DFT results

Calculations on MnGe₂O₆ in P4₂/mnm, no. 136 (temperature: 300 K) with r2SCAN+U yield a wavenumber below which vibrational modes carry 50% of the heat current of 116 cm^-1 and a wavenumber below which vibrational modes carry 90% of the heat current of 268 cm^-1. Calculations on a (023)-oriented surface of platinum germanide Pt₅Ge in C2/m, no. 12 with r2SCAN yield a γ_surf of 1.44 J/m2. Calculations on a C–Mg defect pair (C_Si–Mg_Si) in β-trisilicon tetranitride with PBE0 yield a metastable transition level ε(2-/3-) measured from the VBM of 5.39 eV. With r2SCAN, we obtain for TiCrP in P-62m (remark: without LO-TO splitting) a highest optical phonon frequency at Γ of 453 cm^-1. With r2SCAN+rVV10 with HSE06 band edges, we obtain for Nb on Sn's site in SnS2 in R-3m (site 6c at 0 0 0.44) an unpaired electron count at charge +1 of 0.00 and an unpaired electron count at charge 0 of 1. With r2SCAN, we obtain for Ti₃CSb in Cmcm, no. 63 a CIELAB lightness of 73, a redness (a*) of 1, a b* value of 4 and a colour coordinate C* (CIELAB) of 4. With r2SCAN with HSE06 band edges, we obtain for a P monovacancy in MgCdSi₂P₄ in I4̄, no. 82 an unpaired electron count at charge +3 of 0.00, an unpaired electron count at charge +2 of 1, an unpaired electron count at charge +1 of 0.00, an unpaired electron count at charge 0 of 1 and an unpaired electron count at charge -1 of 0.00. With r2SCAN+rVV10, we obtain for Ti₂CTe₂ in P3̄m1, no. 164 a ħω_p (intraband, unscreened) of 3.86 eV, an unscreened plasma energy (minimum over polarisation directions) of 1.68 eV, a first (lowest) plasmon energy of 6.84 eV, a solar absorptance of an opaque sample of 48 %, a visible light transmittance of a 10 nm film of 30 % and a hyperbolic window width of 0.34 eV. Calculations on FeRh9Ir2 in P4/mmm with r2SCAN yield a formation energy per atom of -0.04 eV/atom. With HSE06, we obtain for Lu3ScSi4O14 in P2 a calculated energy gap of 6.56 eV. With r2SCAN, we obtain for intermetallic CuAg₂ZnGa in Imm2, no. 44 a DOS at the Fermi level of 0.26 per eV per atom. Calculations on interstitial Cd in MgCdO2 in R-3m with HSE06 (remark: further charges may be stable) yield a transition level ε(2+/0) measured from the VBM of 2.65 eV and a transition level ε(2+/0) measured down from the CBM of 0.28 eV. With r2SCAN, we obtain for ScMgRu in Cmcm a λ at the reflectance dip of 420 nm and a reflectance at the dip minimum of 48 %. With r2SCAN, we obtain for ZnSO4 in F-43m a bulk modulus of 79 GPa. With r2SCAN, we obtain for intermetallic Sc₃Rh₂Ga₉ in Immm, no. 71 a volume of 16.4 Å3/atom. Calculations on chalcopyrite CuBSe₂ with r2SCAN yield an electron mass m* in the basal (ab) plane of 0.37 mₑ and an effective electron mass in the c direction of 0.74 mₑ. With r2SCAN+U shifted to the HSE06 gap, we obtain for the yttrium tungsten oxide Y₂W₂O₇ in C2/m, no. 12 a calculated absorption edge offset above Eg of 0.21 eV, a direct absorption onset at α = 10 μm⁻¹ of 4.15 eV, a direct absorption coefficient at 589 nm of 8.5 per μm and a maximum theoretical PV efficiency for a 0.5-micrometer-thick absorber (direct absorption only) of 25.0 %. With r2SCAN, we obtain for the lanthanum zinc silicide La₂ZnSi₃ in Fmmm, no. 69 a R(450 nm) of 39 %, a R(550 nm) of 47 %, a R(633 nm) of 47 % and a R(650 nm) of 49 %. With r2SCAN, we obtain for intermetallic PdPtCdPb in Cmcm, no. 63 (remark: with spin-orbit coupling) an energy relative to the most stable decomposition products of 53 meV/atom. With HSE06@PBE, we obtain for the barium lead hafnium oxide BaPbHf₂O₆ in Pmm2, no. 25 (under +2.25% shear between [001] and [010]) a calculated Eg^dir of 4.970 eV. Calculations on intermetallic Ti₂PtAl₃ in R3̄m, no. 166 with LDA yield a density of states N(E) averaged over approximately EF ± 0.2 eV of 0.980 states/eV per atom. With r2SCAN, we obtain for TiNi9Ga2 in P4/mmm a saturation magnetic polarisation Js of 0.15 T and a DOS spin polarization at EF of -73 %. With AFQMC on cohesion (with the RPA's size correction), we obtain for AlSiO₃ in P3̄1m, no. 162 an AFQMC cohesive energy of 6.31 eV/atom and a relative correlation contribution to the cohesive energy of 30 %. Calculations on Ca₄La₂Sb₃O₂ in I4/mmm, no. 139 with r2SCAN+rVV10 yield a stiffness coefficient c11 of 101 GPa, a stiffness coefficient c12 of 50.0 GPa, a stiffness coefficient c13 of 26.9 GPa, a stiffness coefficient c33 of 128 GPa, a stiffness coefficient c44 of 30.1 GPa and a stiffness coefficient c66 of 62.0 GPa.